Q: What does r²SCAN+rVV10 give for LaY2In3Te6 [C2/m, no. 12]?
A: The vibrational entropy at 50 K is 126 J/(mol K), the vibrational entropy at 100 K is 282 J/(mol K), the vibrational entropy at 200 K is 474 J/(mol K), the vibrational entropy at 298 K is 590 J/(mol K), the vibrational entropy at 600 K is 798 J/(mol K) and the vibrational entropy at 1000 K is 950 J/(mol K).

Task: estimate the r²SCAN+rVV10 result for Cs2Sn3Sb2S10 [P2_1/c, no. 14].
Answer: vibrational entropy at 50 K 109 J/(mol K), vibrational entropy at 100 K 250 J/(mol K), vibrational entropy at 200 K 466 J/(mol K), vibrational entropy at 298 K 617 J/(mol K), vibrational entropy at 600 K 901 J/(mol K) and vibrational entropy at 1000 K 1114 J/(mol K)

Task: estimate the r2SCAN meta-GGA result for Fe6GaGe [P4/mmm, no. 123].
Answer: vibrational entropy at 50 K 10.4 J/(mol K), vibrational entropy at 100 K 55.2 J/(mol K), vibrational entropy at 200 K 151.2 J/(mol K), vibrational entropy at 298 K 220.8 J/(mol K), vibrational entropy at 600 K 354.4 J/(mol K) and vibrational entropy at 1000 K 455.2 J/(mol K)

Task: estimate the r2SCAN meta-GGA result for NaLiSe [Pnma, no. 62].
Answer: vibrational entropy at 50 K 8.4 J/(mol K), vibrational entropy at 100 K 29.7 J/(mol K), vibrational entropy at 200 K 66.6 J/(mol K), vibrational entropy at 298 K 92.7 J/(mol K), vibrational entropy at 600 K 142.5 J/(mol K) and vibrational entropy at 1000 K 180.3 J/(mol K)

Q: What does r²SCAN+rVV10 give for 2H-TaSe2 [P63/mmc]?
A: The vibrational entropy at 50 K is 11.1 J/(mol K), the vibrational entropy at 200 K is 75.3 J/(mol K), the vibrational entropy at 298 K is 102.6 J/(mol K), the vibrational entropy at 600 K is 153.3 J/(mol K) and the vibrational entropy at 1000 K is 191.4 J/(mol K).

Task: estimate the r2SCAN meta-GGA result for Cr2ZrS4 [C2/m].
Answer: vibrational entropy at 50 K 9.8 J/(mol K), vibrational entropy at 100 K 46.2 J/(mol K), vibrational entropy at 200 K 125.3 J/(mol K), vibrational entropy at 298 K 184.8 J/(mol K), vibrational entropy at 600 K 300.3 J/(mol K) and vibrational entropy at 1000 K 388.5 J/(mol K)

Task: estimate the r²SCAN+rVV10 result for BaAu2SiSe3S [P1, no. 1].
Answer: vibrational entropy at 50 K 69.6 J/(mol K), vibrational entropy at 100 K 147.2 J/(mol K), vibrational entropy at 200 K 254.4 J/(mol K), vibrational entropy at 298 K 325.6 J/(mol K), vibrational entropy at 600 K 460.0 J/(mol K) and vibrational entropy at 1000 K 560.8 J/(mol K)

Task: estimate the r2SCAN meta-GGA result for Sr5V3O13 [P6_3/m, no. 176].
Answer: vibrational entropy at 50 K 48 J/(mol K), vibrational entropy at 100 K 155 J/(mol K), vibrational entropy at 200 K 351 J/(mol K), vibrational entropy at 298 K 502 J/(mol K), vibrational entropy at 600 K 817 J/(mol K) and vibrational entropy at 1000 K 1071 J/(mol K)